Computed values

AlBiO₄ (space group Cmmm); r²SCAN shifted to the HSE06 gap; calculated absorption edge offset above E_g 0.72 eV; direct absorption onset at α = 10 μm⁻¹ 3.15 eV; direct contribution to the absorption coefficient at 589 nm 0.15 per μm; theoretical maximum power conversion efficiency of a 0.5 μm thick solar cell from direct absorption 12.5 %
Cs2RhBr4F2 (space group I4/mmm); r²SCAN+rVV10 shifted to the HSE06 gap; calculated absorption edge offset above E_g 0.20 eV; direct absorption onset at α = 10 μm⁻¹ 3.27 eV; direct contribution to the absorption coefficient at 589 nm 0.18 per μm; theoretical maximum power conversion efficiency of a 0.5 μm thick solar cell from direct absorption 15.5 %
La₂GeTaN₅ (space group Cmc2₁); r²SCAN shifted to the HSE06 gap; calculated absorption edge offset above E_g 0.43 eV; direct absorption onset at α = 10 μm⁻¹ 2.99 eV; direct contribution to the absorption coefficient at 589 nm 2.2 per μm; theoretical maximum power conversion efficiency of a 0.5 μm thick solar cell from direct absorption 17.8 %
Cd₂MgAs₂ (space group P-3m1); r²SCAN shifted to the HSE06 gap; calculated absorption edge offset above E_g 0.21 eV; direct absorption onset at α = 10 μm⁻¹ 1.68 eV; direct contribution to the absorption coefficient at 589 nm 23 per μm; theoretical maximum power conversion efficiency of a 0.5 μm thick solar cell from direct absorption 11.8 %
GeSbSe (space group C2/m); r²SCAN+rVV10 shifted to the HSE06 gap; calculated absorption edge offset above E_g 0.62 eV; direct absorption onset at α = 10 μm⁻¹ 1.46 eV; direct contribution to the absorption coefficient at 589 nm 21 per μm; theoretical maximum power conversion efficiency of a 0.5 μm thick solar cell from direct absorption 10.1 %
C7H9CuIN (space group C2/c); r²SCAN+rVV10 shifted to the HSE06 gap; calculated absorption edge offset above E_g 0.53 eV; direct absorption onset at α = 10 μm⁻¹ 4.06 eV; direct contribution to the absorption coefficient at 589 nm 0.00 per μm; theoretical maximum power conversion efficiency of a 0.5 μm thick solar cell from direct absorption 5.1 %
SnZnSrSe₄ (space group Ama2); r²SCAN+rVV10 shifted to the HSE06 gap; calculated absorption edge offset above E_g 0.05 eV; direct absorption onset at α = 10 μm⁻¹ 3.09 eV; direct contribution to the absorption coefficient at 589 nm 0.00 per μm; theoretical maximum power conversion efficiency of a 0.5 μm thick solar cell from direct absorption 8.0 %
V₃CuO₈ (space group P-1); r²SCAN shifted to the HSE06 gap; calculated absorption edge offset above E_g 0.18 eV; direct absorption onset at α = 10 μm⁻¹ 2.66 eV; direct contribution to the absorption coefficient at 589 nm 0.00 per μm; theoretical maximum power conversion efficiency of a 0.5 μm thick solar cell from direct absorption 8.7 %
BiLiK₂ (space group Cmcm); r²SCAN+rVV10 shifted to the HSE06 gap; calculated absorption edge offset above E_g 0.25 eV; direct absorption onset at α = 10 μm⁻¹ 2.05 eV; direct contribution to the absorption coefficient at 589 nm 11 per μm; theoretical maximum power conversion efficiency of a 0.5 μm thick solar cell from direct absorption 23.1 %
TiFeF₆ (space group P-1); r²SCAN+U shifted to the HSE06 gap; calculated absorption edge offset above E_g 0.03 eV; direct absorption onset at α = 10 μm⁻¹ 2.41 eV; direct contribution to the absorption coefficient at 589 nm 0.00 per μm; theoretical maximum power conversion efficiency of a 0.5 μm thick solar cell from direct absorption 7.7 %
Au₂AgF₁₂ (space group P-1); r²SCAN+rVV10 shifted to the HSE06 gap; calculated absorption edge offset above E_g 0.02 eV; direct absorption onset at α = 10 μm⁻¹ 2.84 eV; direct contribution to the absorption coefficient at 589 nm 0.00 per μm; theoretical maximum power conversion efficiency of a 0.5 μm thick solar cell from direct absorption 11.8 %
BiSr₄NTe (space group I4mm); r²SCAN shifted to the HSE06 gap+SOC; calculated absorption edge offset above E_g 0.40 eV; direct absorption onset at α = 10 μm⁻¹ 2.52 eV; direct contribution to the absorption coefficient at 589 nm 6.1 per μm; theoretical maximum power conversion efficiency of a 0.5 μm thick solar cell from direct absorption 20.1 %